[DFT-r2SCAN] Co2Ir [Cmcm, no. 63]: unit cell volume (12 atoms) = 147.6 Å³
[DFT-PBEsol] NaMnO2 [P-1]: cell volume V (4 atoms) = 42.75 Å³
[DFT-r2SCAN] TiTaNi2Si2 [Amm2, no. 38]: conventional cell volume (12 atoms) = 162.5 Å³, volume per atom = 13.55 Å³
[r²SCAN+rVV10] CsAsS2 [C2/m, no. 12]: unit cell volume (Z = 4) = 516.2 Å³
[revPBE] LiMgAuSn [F-43m, no. 216]: conventional cell volume = 308.0 Å³, number of formula units Z = 4
[SevenNet-0 (machine-learned potential)] InTlH6 [Fm-3m, no. 225]: cell volume = 458.9 Å³, number of atoms in the cell = 32, volume per atom = 14.34 Å³
[r²SCAN+rVV10] MnNi7 [Fm-3m, no. 225]: unit cell volume (32 atoms) = 342.8 Å³, volume per atom = 10.71 Å³
[DFT-r2SCAN] Zr6PtC4 [Cmcm, no. 63]: unit cell volume = 669.7 Å³, number of atoms in the cell = 44, volume per atom = 15.22 Å³
[DFT-PBEsol] Y3AlSe2 [Immm, no. 71]: volume of the conventional unit cell (Z = 2) = 288.7 Å³, volume per atom = 24.06 Å³
[DFT-r2SCAN] InGaN2 [I-42d]: unit cell volume = 213.1 Å³, number of formula units Z = 4
[PBEsol+D3] alpha-CO: unit cell volume (Z = 4) = 157.3 Å³
[DFT (LDA)] Bi2Te2S [R-3m, no. 166]: volume of the unit cell (hexagonal axes, Z = 3) = 452.3 Å³
[DFT (LDA)] CdGeBr6 [R3, no. 146]: unit cell volume (hexagonal axes, Z = 3) = 643.2 Å³
[DFT-r2SCAN] Zr2W3C5 [P63/mmc, no. 194]: conventional cell volume = 223.2 Å³, number of atoms in the cell = 20, volume per atom = 11.16 Å³
[r²SCAN+rVV10] CsBO2 [P41212, no. 92]: unit cell volume = 579.2 Å³, number of atoms in the cell = 32
[DFT-r2SCAN] UFeB4 [Cmmm, no. 65]: volume of the unit cell (Z = 4) = 230.6 Å³
[DFT-PBEsol] ordered W2.5Mo0.5Ni [P-4m2, no. 115]: volume of the conventional unit cell = 115.0 Å³, number of atoms in the cell = 8
[PBE+U] Sc3CrO6 [R-3, no. 148]: unit cell volume (hexagonal axes, Z = 6) = 696.6 Å³
[r²SCAN+rVV10] CuSb2F12 [P-1, no. 2]: cell volume (15 atoms) = 190.8 Å³
[MACE-MPA-0 (machine-learned potential)] FePt2Ni2 [R-3m]: volume of the unit cell (hexagonal axes, Z = 3) = 201.1 Å³
[optPBE-vdW] NiInGe [F-43m, no. 216]: unit cell volume (Z = 4) = 220.4 Å³
[DFT-PBEsol] Al4WC5 [R-3m]: volume of the unit cell (hexagonal axes, Z = 3) = 291.3 Å³, volume per atom = 9.709 Å³
[DFT-PBEsol] CdHgTe2 [Pmc21]: volume of the unit cell = 276.8 Å³, number of atoms in the cell = 8
[DFT (LDA)] Sn3Zn5Se7Te [Pm]: conventional cell volume (Z = 1) = 413.7 Å³, volume per atom = 25.85 Å³